First-principles data

Q: What does r²SCAN-L give for Zn3Al3Si2TaO14 (P321)?
A: The calculated band gap is 3.54 eV.

Q: What does r2SCAN give for Na4UO2(CO3)3 (Cc)?
A: The elastic constant (C11) is 97.8 GPa, the elastic constant (C12) is 37.7 GPa, the elastic constant (C13) is 20.0 GPa, the elastic constant (C22) is 101 GPa, the elastic constant (C23) is 19.3 GPa and the elastic constant (C33) is 64.9 GPa.

Q: What does r2SCAN give for Pb2Cs2AsP (R3m) (2 + 2 superlattice)?
A: The volume is 37.1 Å³ per atom.

Task: estimate the r²SCAN+U result for NbFe3Ba3Si2O14 (P321).
Answer: hole mass (in the ab plane) 5.6 m_e and hole mass (along c) 5.5 m_e

Q: What does AM05 give for Ba substituting for Sr (15-fold site) in Sr3Cu4Al2 intermetallic (C2/m) (1 in 9)?
A: The density of states within about 0.4 eV of the Fermi level is 0.529 states/eV per atom.

Q: What does HSEsol+SOC give for Hg2PtCu3 intermetallic (P-3m1)?
A: The volume is 14.6 Å³ per atom.

Q: What does r2SCAN give for the lithium scandium aluminum selenide Li4Sc3AlSe8 (R-3m)?
A: The electron density of states mass is 0.67 m_e, the effective density of conduction states at 300 K is 1.4e+19 per cm³, the distance to the next conduction band is 0.40 eV, the hole mass is 0.57 m_e, the hole density of states mass is 1.6 m_e and the effective density of valence states at 300 K is 5.2e+19 per cm³.

Task: estimate the r2SCAN result for Rb3TeO3F3 (R3).
Answer: electron density of states mass 0.69 m_e, effective density of conduction states at 300 K 1.5e+19 per cm³, distance to the next conduction band 3.02 eV, hole mass 45 m_e, hole density of states mass 24 m_e and effective density of valence states at 300 K 2.9e+21 per cm³

Q: What does r²SCAN+rVV10 give for amorphous B48C37H15 at 2.484 g/cm³ (remark: a learned potential made the glass; the glass is under strong stress)?
A: The pressure is 10.8 GPa.

Task: estimate the r²SCAN+rVV10 result for C3H12Ag2Br2N6S3 (P2/c).
Answer: nearest neighbours (N–H) 1.01 Å, nearest neighbours (C–N) 1.32 Å, nearest neighbours (C–S) 1.72 Å, nearest neighbours (H–Br) 2.38 Å and nearest neighbours (Ag–S) 2.46 Å

Q: What does r2SCAN give for SrMgRh intermetallic (I4/mmm)?
A: The nearest neighbours (Mg–Rh) is 2.67 Å and the nearest neighbours (Sr–Rh) is 3.22 Å.

Task: estimate the r2SCAN result for Ti2Ta5Nb5 (C2/m).
Answer: nearest neighbours (Nb–Nb) 2.80 Å, nearest neighbours (Ta–Nb) 2.82 Å and nearest neighbours (Ti–Nb) 2.82 Å

Task: estimate the PBEsol result for Cd substituting for Al in hafnium aluminum nitride Hf3AlN (Cmcm) (1 in 6).
Answer: substitution energy 0.97 eV

Task: estimate the r²SCAN shifted to the HSE06 gap + SOC result for CuBiSrOSe2 (P2_1/m).
Answer: calculated onset above band gap 0.12 eV, onset of direct absorption at 10 per μm 1.92 eV, direct absorption at 589 nm 16 per μm and efficiency of an ideal solar cell 0.5 μm thick by direct absorption 28.0 %

Q: What does r²SCAN+U give for the potassium thallium cerium bromide K2TlCeBr6 (P2_1/c)?
A: The sizes of spin moments (with spin-orbit coupling, Ce) is 1.00 μB and the net spin moment (with spin-orbit coupling) is 0.99 μB per formula unit.

Task: estimate the r2SCAN result for La2AgGa3 intermetallic (P3m1).
Answer: plasma frequency 1.59 eV, rms Fermi velocity 3.54 ×10⁵ m/s, resistivity times mean free path 74.6 ×10⁻¹⁶ Ω m², lowest plasma frequency 1.22 eV, highest plasma frequency 1.75 eV and resistivity times mean free path along best axis 63.3 ×10⁻¹⁶ Ω m²

Task: estimate the DD-RSH-CAM result for Cu at an interstitial site in α-diarsenic triselenide.
Answer: transition level above valence band (+2/+1) 0.28 eV, transition level below conduction band (+2/+1) 1.96 eV, transition level above valence band (+1/-1) 1.89 eV and transition level below conduction band (+1/-1) 0.36 eV

Task: estimate the HSE06 + SOC result for electrons in SrInTaO5 (C2/c).
Answer: Seebeck coefficient at 600 K (doping 1e+18 per cm³) -489 μV/K, Seebeck coefficient at 600 K (doping 1e+19 per cm³) -294 μV/K and Seebeck coefficient at 600 K (doping 1e+20 per cm³) -122 μV/K

Task: estimate the MS-B86bl result for NiAuIn intermetallic (Imma) (remark: doubtful: it includes the strain energy of another functional's geometry).
Answer: energy of formation -0.16 eV per atom

Q: What does r²SCAN+U give for the copper manganese chromium oxide Cu2MnCr3O8 (R-3m)?
A: The field gradient Vzz (Cu) is 12.9 ×10²¹ V/m², the field gradient's asymmetry (Cu) is 0.00, the quadrupole coupling size (Cu) is 68.4 MHz, the highest NQR line (Cu) is 34.2 MHz, the field gradient Vzz (Mn) is -1.83 ×10²¹ V/m² and the field gradient's asymmetry (Mn) is 0.00.

Q: What does r²SCAN+rVV10 give for NaTlPb2Cl6 (R3)?
A: The volume is 30.6 Å³ per atom.

Q: What does SG4 give for kesterite copper cadmium germanium selenide?
A: The volume is 22.7 Å³ per atom.

Q: What does rev-vdW-DF2 give for the silver tin chloride Ag2SnCl6 (R-3) (remark: without LO-TO splitting)?
A: The top optical phonon is 279 cm⁻¹.

Task: estimate the r2SCAN result for Hf4TiN5 (I4/m).
Answer: log moment slope with log volume 6.12 and hydrostatic bulk modulus 274 GPa

Task: estimate the HSE06 result for the calcium scandium copper telluride CaScCuTe3 (P2_1/m) (on the lattice of SrScCuTe3).
Answer: calculated band gap 1.01 eV

Task: estimate the r²SCAN+U result for the magnesium titanium vanadium oxide MgTi3V5O16 (P1).
Answer: volume 10.9 Å³ per atom

Q: What does HSE06 give for CaBeOsO5 (C2/c)?
A: The sizes of the largest moments within atomic spheres (Os) is 0.86 μB and the sizes of the largest moments within atomic spheres (O) is 0.11 μB.

Q: What does r2SCAN give for Pb2Ti3O8 (Pbam)?
A: The density is 4.81 g/cm³, the energy above competing phases is 63 meV/atom and the cohesive energy is 5.93 eV/atom.

Task: estimate the r2SCAN result for CoIr3 intermetallic (Imm2).
Answer: sizes of spin moments (with spin-orbit coupling, Co) 2.22 μB, sizes of spin moments (with spin-orbit coupling, Ir) 0.33 μB and net spin moment (with spin-orbit coupling) 3.06 μB per formula unit

Q: What does r²SCAN+rVV10 give for SrAuSbSe3 (P21/m)?
A: The sunlight absorbed by an opaque piece is 64 %, the daylight through a 10 nm film is 37 %, the width of hyperbolic range is 0.00 eV and the mean interband ε2 from 800 to 2500 nm is 7.1.

Task: estimate the r²SCAN+rVV10 result for the sodium calcium yttrium chloride NaCa2YCl8 (P2/m).
Answer: field gradient Vzz (Na) -0.57 ×10²¹ V/m², field gradient's asymmetry (Na) 0.55, quadrupole coupling size (Na) 1.43 MHz, highest NQR line (Na) 0.750 MHz, field gradient Vzz (Ca) -0.80 ×10²¹ V/m² and field gradient's asymmetry (Ca) 0.26

Task: estimate the r²SCAN+rVV10 result for BiInTe (P-3m1).
Answer: net moment 0.00 μB per atom